DFT results

Calculations on As2 Bi1 Fe1 O8 (I-4m2) with r²SCAN+U yield a cell volume of 303.8 Å³, a number of atoms in the cell of 24 and a volume per atom of 12.66 Å³.
Calculations on Ba3 Ca5 Cd2 (P1) with DFT-r2SCAN yield a volume of the conventional unit cell (10 atoms) of 429.0 Å³ and a volume per atom of 42.90 Å³.
With DFT-r2SCAN, we obtain for Sm2NiGa9Ge2 (P4/nmm) a unit-cell volume of 519.7 Å³ and a number of atoms in the cell of 28.
Calculations on Al2 Cd4 Cu1 Ir1 (R3m) with SevenNet-l3i5 (machine-learned potential) yield a cell volume (hexagonal axes) of 471.7 Å³ and a number of formula units Z of 3.